First-principles data

Compound	Symmetry	Functional	Result
Ac₄Cr₃MgO₁₂	P-1	r2SCAN+U	EFG tensor eigenvalue V_zz for Mg -1.03 ×10²¹ V/m²; EFG asymmetry parameter η at the Mg site 0.05; magnitude of e²qQ/h at the Mg site 4.96 MHz; max. NQR freq. (Mg) 1.49 MHz
AsLaNZn	R3m	DFT (r2SCAN)	EFG tensor eigenvalue V_zz for N 2.57 ×10²¹ V/m²; EFG asymmetry parameter η at the N site 0.00; magnitude of e²qQ/h at the N site 1.27 MHz; max. NQR freq. (N) 0.951 MHz
CaCl₅Cs₂Tl	P4/mmm	r2SCAN+rVV10	EFG tensor eigenvalue V_zz for Ca 1.21 ×10²¹ V/m²; EFG asymmetry parameter η at the Ca site 0.00; magnitude of e²qQ/h at the Ca site 1.19 MHz; max. NQR freq. (Ca) 0.255 MHz
IrLaNiPSn	P4/nmm	DFT (r2SCAN)	EFG tensor eigenvalue V_zz for La -8.59 ×10²¹ V/m²; EFG asymmetry parameter η at the La site 0.00; magnitude of e²qQ/h at the La site 42.8 MHz; max. NQR freq. (La) 9.17 MHz; EFG tensor eigenvalue V_zz for Ni -2.42 ×10²¹ V/m²; EFG asymmetry parameter η at the Ni site 0.00
AsCHfTa	P-3m1	DFT (r2SCAN)	EFG tensor eigenvalue V_zz for Hf 2.75 ×10²¹ V/m²; EFG asymmetry parameter η at the Hf site 0.00; magnitude of e²qQ/h at the Hf site 224 MHz; max. NQR freq. (Hf) 48.1 MHz; EFG tensor eigenvalue V_zz for Ta -3.83 ×10²¹ V/m²; EFG asymmetry parameter η at the Ta site 0.00
C₃H₉Cl₃GaOP	Cc	r2SCAN+rVV10	EFG tensor eigenvalue V_zz for Ga -0.90 ×10²¹ V/m²; EFG asymmetry parameter η at the Ga site 0.45; magnitude of e²qQ/h at the Ga site 3.70 MHz; max. NQR freq. (Ga) 1.91 MHz; EFG tensor eigenvalue V_zz for P 5.94 ×10²¹ V/m²; EFG asymmetry parameter η at the P site 0.04
In₃MgPd₂	Cmcm	DFT (r2SCAN)	EFG tensor eigenvalue V_zz for Mg -1.65 ×10²¹ V/m²; EFG asymmetry parameter η at the Mg site 0.78; magnitude of e²qQ/h at the Mg site 7.92 MHz; max. NQR freq. (Mg) 2.17 MHz; EFG tensor eigenvalue V_zz for Pd 1.43 ×10²¹ V/m²; EFG asymmetry parameter η at the Pd site 0.69
Co₂F₆Ni	P4₂/mnm	r2SCAN+U	EFG tensor eigenvalue V_zz for Ni -1.32 ×10²¹ V/m²; EFG asymmetry parameter η at the Ni site 0.12; magnitude of e²qQ/h at the Ni site 5.16 MHz; max. NQR freq. (Ni) 2.59 MHz; EFG tensor eigenvalue V_zz for Co -9.89 ×10²¹ V/m²; EFG asymmetry parameter η at the Co site 0.10
Zr4GeN2	Cmcm	DFT (r2SCAN)	EFG tensor eigenvalue V_zz for Ge -4.80 ×10²¹ V/m²; EFG asymmetry parameter η at the Ge site 0.47; magnitude of e²qQ/h at the Ge site 22.8 MHz; max. NQR freq. (Ge) 3.73 MHz; EFG tensor eigenvalue V_zz for N -1.39 ×10²¹ V/m²; EFG asymmetry parameter η at the N site 0.87
IrLaO₆Rh	P-31c	DFT (r2SCAN)	EFG tensor eigenvalue V_zz for O -6.14 ×10²¹ V/m²; EFG asymmetry parameter η at the O site 0.80; magnitude of e²qQ/h at the O site 3.80 MHz; max. NQR freq. (O) 1.04 MHz
HPPaRu	P4/nmm	DFT (r2SCAN)	EFG tensor eigenvalue V_zz for H -0.11 ×10²¹ V/m²; EFG asymmetry parameter η at the H site 0.00; magnitude of e²qQ/h at the H site 0.0075 MHz; max. NQR freq. (H) 0.0056 MHz
CaCl₆GaNp	P-31c	r2SCAN+U	EFG tensor eigenvalue V_zz for Ca 0.71 ×10²¹ V/m²; EFG asymmetry parameter η at the Ca site 0.00; magnitude of e²qQ/h at the Ca site 0.702 MHz; max. NQR freq. (Ca) 0.150 MHz; EFG tensor eigenvalue V_zz for Ga 0.26 ×10²¹ V/m²; EFG asymmetry parameter η at the Ga site 0.00